r2SCAN meta-GGA predicts that zircon-type samarium chromate(V) (remark: 4f moments left out; the magnetic order is undecided) has a highest magnetic moment on any atom of 0.76 μB, a magnetic polarization J of 0.14 T, an absolute value of the spin polarization at E$_F$ of 100 % and an energy change from FM to the most stable non-FM ordering of 1 meV per magnetic atom.

r2SCAN+rVV10 gives Y3ScSb2 in Immm an unscreened free-carrier plasma energy ħω_p of 2.87 eV, a smallest principal value of unscreened ħω_p of 2.19 eV, a lowest bulk plasmon energy of 14.44 eV, a solar-weighted absorptance of an optically thick sample of 57 %, a visible light transmittance of a 10 nm film of 44 % and a spectral extent of optical hyperbolicity of 0.00 eV.

DFT-LDA predicts that TiBr2Cl in Amm2 has a calculated E$_g$ of 0.16 eV.

r2SCAN meta-GGA gives VFeCo2 in P4/mmm a V 3d partial density of states at the Fermi level per eV per V atom of 0.49, a Fe 3d partial density of states at the Fermi level per eV per Fe atom of 0.38 and a Co 3d partial density of states at the Fermi level per eV per Co atom of 0.99.

r2SCAN meta-GGA predicts that NaTbO2 in I41/amd (at 300 K) has a frequency at which the normalised accumulated lattice thermal conductivity reaches 50% of 49 cm^-1 and a frequency at which the normalised accumulated lattice thermal conductivity reaches 90% of 252 cm^-1.

r2SCAN+rVV10 gives orthorhombic barium tin sulfide (BaSnS$_3$) in #62 a closest Sn–S contact distance of 2.45 Å and a closest Ba–S contact distance of 3.17 Å.

r2SCAN meta-GGA predicts that monoclinic K3 O8 P2 Sm1 in #11 has a bulk modulus divided by modulus of rigidity of 1.97, a longitudinal speed of sound of 5.09 km s⁻¹, a shear wave velocity of 2.80 km s⁻¹, an average sound velocity of 3.12 km s⁻¹, a Θ$_D$ of 384 K and a κ$_{min}$ of 1.0 W/mK.

BEEF-vdW predicts that monoclinic intermetallic PdPt$_5$ in #12 has a formation energy of -0.01 eV atom⁻¹.

HSE06 with spin–orbit coupling gives holes in Y2Ti2O5Se2 in I4/mmm a 900 K Seebeck coefficient when doped to 1e+18 carriers per cubic centimeter of 584 uV/K, a 900 K Seebeck coefficient when doped to 1e+19 carriers per cubic centimeter of 428 uV/K, a 900 K Seebeck coefficient when doped to 1e+20 carriers per cubic centimeter of 242 uV/K and a 900 K Seebeck coefficient when doped to 1e+21 carriers per cubic centimeter of 134 uV/K.

r2SCAN meta-GGA predicts that monoclinic praseodymium erbium sulfide (PrEr$_3$S$_6$) in #11 has a maximum phonon frequency of 352 cm^-1, a maximum ω$_{LO}$(Γ) of 352 cm^-1, a phonon band centre of 185 cm^-1, a Debye temperature Θ$_D$ based on the mean phonon frequency ⟨ω⟩ of 356 K, a widest phononic band gap of 8 cm^-1 and a zero-point energy of 34.5 meV atom⁻¹.

r2SCAN meta-GGA gives orthorhombic intermetallic LaIrCu$_4$ in #65 a D(E$_F$) with spin-orbit interaction of 0.31 per eV per atom and a spin-orbit-corrected cohesive energy E$_{coh}$ of 4.60 eV atom⁻¹.

r2SCAN with spin–orbit coupling predicts that monoclinic intermetallic NaSn$_2$ in #12 has a hole-band spin splitting of 0.00 meV, a VB spin-splitting coefficient α of 0.00 eV Å, a conduction-electron spin splitting of 0.00 meV and a linear spin-splitting coefficient of the conduction band of 0.00 eV Å.